Calculated properties

compound; symmetry; functional; result
PtSb; P21/m; DFT (r2SCAN); "Drude plasma energy ħΩ_p 7.10 eV; Fermi-surface rms average of v_F 9.39 ×10⁵ m/s; figure of merit ρ_0λ 9.92 ×10⁻¹⁶ Ω m²; minimum plasma frequency 6.16 eV; maximum plasma frequency 8.10 eV; ρλ product along the best axis 7.83 ×10⁻¹⁶ Ω m²"
Ag5In6; #12; DFT (r2SCAN); "Drude plasma energy ħΩ_p 6.39 eV; Fermi-surface rms average of v_F 9.99 ×10⁵ m/s; figure of merit ρ_0λ 12.8 ×10⁻¹⁶ Ω m²; minimum plasma frequency 5.94 eV; maximum plasma frequency 6.76 eV; ρλ product along the best axis 11.9 ×10⁻¹⁶ Ω m²"
FeCoB; #69; DFT (r2SCAN); "Drude plasma energy ħΩ_p 4.52 eV; Fermi-surface rms average of v_F 3.70 ×10⁵ m/s; figure of merit ρ_0λ 10.6 ×10⁻¹⁶ Ω m²; minimum plasma frequency 4.51 eV; maximum plasma frequency 4.53 eV; ρλ product along the best axis 9.03 ×10⁻¹⁶ Ω m²"
Ba2AgN; #63; r2SCAN+rVV10; "Drude plasma energy ħΩ_p 0.95 eV; Fermi-surface rms average of v_F 4.14 ×10⁵ m/s; figure of merit ρ_0λ 241 ×10⁻¹⁶ Ω m²; minimum plasma frequency 0.64 eV; maximum plasma frequency 1.25 eV; ρλ product along the best axis 157 ×10⁻¹⁶ Ω m²"
BaBi3; #221; r2SCAN+rVV10; "Drude plasma energy ħΩ_p 6.28 eV; Fermi-surface rms average of v_F 9.93 ×10⁵ m/s; figure of merit ρ_0λ 13.1 ×10⁻¹⁶ Ω m²"
Mg4Pt2AgAu; #166; DFT (r2SCAN); "Drude plasma energy ħΩ_p 7.10 eV; Fermi-surface rms average of v_F 10.5 ×10⁵ m/s; figure of merit ρ_0λ 10.5 ×10⁻¹⁶ Ω m²; minimum plasma frequency 6.90 eV; maximum plasma frequency 7.20 eV; ρλ product along the best axis 10.2 ×10⁻¹⁶ Ω m²"
Ba3Ga2SnSi; #44; DFT (r2SCAN); "Drude plasma energy ħΩ_p 2.12 eV; Fermi-surface rms average of v_F 4.21 ×10⁵ m/s; figure of merit ρ_0λ 47.1 ×10⁻¹⁶ Ω m²; minimum plasma frequency 0.73 eV; maximum plasma frequency 2.93 eV; ρλ product along the best axis 25.7 ×10⁻¹⁶ Ω m²"
Ca4InGa2; #166; DFT (r2SCAN); "Drude plasma energy ħΩ_p 2.93 eV; Fermi-surface rms average of v_F 4.94 ×10⁵ m/s; figure of merit ρ_0λ 29.0 ×10⁻¹⁶ Ω m²; minimum plasma frequency 2.60 eV; maximum plasma frequency 3.08 eV; ρλ product along the best axis 26.4 ×10⁻¹⁶ Ω m²"
SrPt6Al12; #166; DFT (r2SCAN); "Drude plasma energy ħΩ_p 1.53 eV; Fermi-surface rms average of v_F 3.88 ×10⁵ m/s; figure of merit ρ_0λ 88.5 ×10⁻¹⁶ Ω m²; minimum plasma frequency 1.46 eV; maximum plasma frequency 1.66 eV; ρλ product along the best axis 75.3 ×10⁻¹⁶ Ω m²"
MnZrTe4; P2/m; r2SCAN+rVV10; "Drude plasma energy ħΩ_p 2.92 eV; Fermi-surface rms average of v_F 4.48 ×10⁵ m/s; figure of merit ρ_0λ 28.5 ×10⁻¹⁶ Ω m²; minimum plasma frequency 2.31 eV; maximum plasma frequency 3.30 eV; ρλ product along the best axis 21.6 ×10⁻¹⁶ Ω m²"
Ca2IrAl3; #194; DFT (r2SCAN); "Drude plasma energy ħΩ_p 3.31 eV; Fermi-surface rms average of v_F 4.15 ×10⁵ m/s; figure of merit ρ_0λ 19.7 ×10⁻¹⁶ Ω m²; minimum plasma frequency 3.14 eV; maximum plasma frequency 3.39 eV; ρλ product along the best axis 18.5 ×10⁻¹⁶ Ω m²"
CoNi2AgN; #123; DFT (r2SCAN); "Drude plasma energy ħΩ_p 3.23 eV; Fermi-surface rms average of v_F 2.87 ×10⁵ m/s; minimum plasma frequency 2.79 eV; maximum plasma frequency 3.43 eV"
Sc2C; P63/mmc; DFT (r2SCAN); "Drude plasma energy ħΩ_p 2.10 eV; Fermi-surface rms average of v_F 2.69 ×10⁵ m/s; figure of merit ρ_0λ 30.9 ×10⁻¹⁶ Ω m²; minimum plasma frequency 1.49 eV; maximum plasma frequency 2.35 eV; ρλ product along the best axis 24.3 ×10⁻¹⁶ Ω m²"
La2TiRh3P4; #115; DFT (r2SCAN); "Drude plasma energy ħΩ_p 2.85 eV; Fermi-surface rms average of v_F 5.48 ×10⁵ m/s; figure of merit ρ_0λ 37.8 ×10⁻¹⁶ Ω m²; minimum plasma frequency 0.56 eV; maximum plasma frequency 3.47 eV; ρλ product along the best axis 25.8 ×10⁻¹⁶ Ω m²"
TiFe6Ge; #123; DFT (r2SCAN); "Drude plasma energy ħΩ_p 3.96 eV; Fermi-surface rms average of v_F 3.53 ×10⁵ m/s; figure of merit ρ_0λ 14.1 ×10⁻¹⁶ Ω m²; minimum plasma frequency 3.34 eV; maximum plasma frequency 4.23 eV; ρλ product along the best axis 12.7 ×10⁻¹⁶ Ω m²"
Ni2Zn3In; P6/mmm; DFT (r2SCAN); "Drude plasma energy ħΩ_p 6.20 eV; Fermi-surface rms average of v_F 6.61 ×10⁵ m/s; figure of merit ρ_0λ 9.23 ×10⁻¹⁶ Ω m²; minimum plasma frequency 5.52 eV; maximum plasma frequency 7.37 eV; ρλ product along the best axis 7.31 ×10⁻¹⁶ Ω m²"